Simulation summary

Task: estimate the PET-MAD-S 1.6 (machine-learned potential) result for AgAsSe (Pnma, #62).
Answer: unit cell volume 308.8 Å³ and number of formula units Z 4

Q: What does r2SCAN+D4 give for ClCs2KO (P4/mmm, #123)?
A: The unit cell volume (Z = 1) is 170.9 Å³ and the volume per atom is 34.18 Å³.

Task: estimate the r2SCAN+D3 result for diantimony trioxide (Fd-3m, #227).
Answer: unit cell volume 1374 Å³, number of atoms in the cell 80 and volume per atom 17.18 Å³

Q: What does hybrid DFT (HSE06) give for C2HfSi (Pmc2_1, #26)?
A: The unit cell volume (8 atoms) is 100.6 Å³ and the volume per atom is 12.58 Å³.

Task: estimate the DFT (PBEsol) result for Cd2Ge2S3Te (Pmmm).
Answer: unit cell volume 170.5 Å³ and number of formula units Z 1

Task: estimate the DFT (r2SCAN) result for gamma-sodium metaaluminate.
Answer: unit cell volume (16 atoms) 198.7 Å³

Q: What does optB88-vdW give for niobium metal?
A: The unit cell volume (2 atoms) is 36.10 Å³.

Q: What does DFT (r2SCAN) give for As3Pd5Sr4 (P-6m2, #187)?
A: The unit cell volume (12 atoms) is 284.8 Å³.

Q: What does r2SCAN+rVV10 give for Cs2InRhSe2Te2 (P-3m1, #164)?
A: The unit cell volume (8 atoms) is 242.2 Å³ and the volume per atom is 30.27 Å³.

Q: What does DFT (r2SCAN) give for Co4Ni3Pt3 (Cmmm, #65)?
A: The unit cell volume (Z = 2) is 245.0 Å³.

Q: What does PET-MAD-S 1.6 (machine-learned potential) give for BiCaIn4Sb (Cm, #8) (remark: doubtful: it relaxed to a cell whose proportions differ from the given one's by over 8%)?
A: The unit cell volume is 394.9 Å³, the number of atoms in the cell is 14 and the volume per atom is 28.21 Å³.

Q: What does PET-MAD-S 1.6 (machine-learned potential) give for Ag2BrF (P4/mmm, #123)?
A: The unit cell volume is 79.39 Å³ and the number of formula units Z is 1.